r2SCAN+rVV10 run on Y2Se3 (yttrium sesquiselenide) [#70] finished: average Y Bader charge = 1.96 e, average Se Bader charge = -1.31 e
G₀W₀@r2SCAN (with r2SCAN's spin-orbit coupling added) run on Mg5SeS4 [#166] finished: theoretical smallest direct gap from G0W0 with spin-orbit coupling = 4.67 eV, theoretical Eg,dir − Eg (G0W0+SOC) = 0.93 eV
r2SCAN+U run on Cr4MgO8 [#166] finished: theoretical energy band gap = 0.00 eV
r2SCAN+rVV10 shifted to the HSE06 gap run on Rb5SbO4Br2 [#38] finished: real part of the refractive index for E ∥ a at 589 nm = 1.69, refractive index along the b axis at 589 nm = 1.68, index of refraction along c at a wavelength of 589 nm = 1.70
r2SCAN with spin–orbit coupling run on V2AsN [#194] finished: V orbital moment for magnetization along the c axis = -0.015 μB, orbital moment μL of V for spins parallel to the a axis = -0.012 μB
DFT-r2SCAN run on Li4P3 [Pnma] finished: real part of the dielectric function at 633 nm = 7.6, ε″(633 nm) = 7.4
DFT-r2SCAN run on Sn2AgLa [#63] finished: lightness in the CIE L*a*b* color space = 79, CIELAB a* = -2, b* (CIELAB color) = 0.00, C*ab = 2
HSE06 with spin–orbit coupling run on BeSnSb2 [I-42d], holes finished: thermopower at 600 K for a doping level of 1e+18 cm⁻³ = 302 uV/K, thermopower at 600 K for a doping level of 1e+19 cm⁻³ = 282 uV/K, thermopower at 600 K for a doping level of 1e+20 cm⁻³ = 125 uV/K
DFT-r2SCAN run on MgF2 [Pbcn], (001) surface, ending in F over Mg finished: energy of filled surface states above the top of the valence band = 0.91 eV, unoccupied surface-state position below the conduction band edge = 0.31 eV, scalar surface stress ½ Tr f (positive if tensile) = 0.7 N/m
DFT-r2SCAN run on MnYC2 [#38] finished: density of states at the Fermi level = 0.30 per eV per atom
DFT-HSE06 run on CdRb2Br4 [#11] finished: theoretical energy band gap = 4.36 eV
DFT-r2SCAN run on PtRh2Mg3Y2La [#38] finished: free-carrier plasma frequency = 2.83 eV, r.m.s. Fermi speed = 3.36 ×10⁵ m/s, ρ0λ product = 23.0 ×10⁻¹⁶ Ω m², ωp,min = 2.46 eV, maximum Drude plasma frequency = 3.43 eV, electrical resistivity times electron mean free path (ρ·λ) for transport along the best axis = 15.5 ×10⁻¹⁶ Ω m²